* tetragonal CaSi₂: PBE cell volume V 249.0 Å³, number of formula units Z 4